Computed values

BaLaCuO4 in I4mm by MS1 → unit-cell volume (14 atoms) 197.7 Å³
GaTeCl in Pnnm by r2SCAN → unit-cell volume 362.2 Å³, number of formula units Z 4
Sc4AsSe4 in C2/m by HSEsol → unit-cell volume 389.0 Å³, number of formula units Z 2
Ag7Ga in Fm-3m by r2SCAN → unit-cell volume 545.9 Å³, number of formula units Z 4
W3ReSe2Te6 in Pm by optB88-vdW → unit-cell volume 316.5 Å³, number of atoms in the cell 12
BiPaO4 in Pmmn by BEEF-vdW → unit-cell volume (Z = 2) 170.5 Å³
ordered Zr0.5Ti0.5Si in Pmc2_1 by PBEsol → unit-cell volume (8 atoms) 128.2 Å³
V2Mo5 in C2/m by r2SCAN+rVV10 → unit-cell volume (Z = 2) 207.2 Å³
NaLiCu2S2 in Immm by MACE-MPA-0 (machine-learned potential) → unit-cell volume (24 atoms) 557.6 Å³
Ni2InSb in Pmn2_1 by AM05 → unit-cell volume 129.1 Å³, number of atoms in the cell 8
HfGaAl in Imma by HISS → unit-cell volume (Z = 4) 200.7 Å³, volume per atom 16.72 Å³
MgCuAs in P4/nmm by r2SCAN → unit-cell volume (6 atoms) 98.35 Å³
CsK3 in P4/mmm by PBE+D3(BJ) → unit-cell volume 315.4 Å³, number of atoms in the cell 4
Pb2Hg2SeS3 in P3m1 by HSE06 → unit-cell volume 443.2 Å³, number of formula units Z 2
Sr2PbS3 in P-3m1 by PET-MAD-S 1.6 (machine-learned potential) → unit-cell volume 164.5 Å³, number of formula units Z 1
In4(P2S6)3 in P21/c by optB86b-vdW → unit-cell volume (Z = 2) 1258 Å³
NiPS in P4_12_12 by r2SCAN → unit-cell volume 384.2 Å³, number of formula units Z 8, volume per atom 16.01 Å³
Zr2NiSi3 in Fmmm by r2SCAN → unit-cell volume (48 atoms) 759.6 Å³
K2FeSiO4 in Pc by r2SCAN → unit-cell volume (Z = 2) 232.0 Å³
RbPbCl3 in R-3c by r2SCAN → unit-cell volume (hexagonal axes, Z = 6) 1029 Å³
Ba3Dy2P4S16 in Pbcn by r2SCAN → unit-cell volume (100 atoms) 2533 Å³
ZrTaZn4 in F-43m by PBEsol → unit-cell volume 364.6 Å³, number of atoms in the cell 24, volume per atom 15.19 Å³
Cd4Se3Te in Pmm2 by LDA → unit-cell volume 226.6 Å³, number of formula units Z 1
Ba2LaBiO6 in C2/m by r2SCAN → unit-cell volume (20 atoms) 341.0 Å³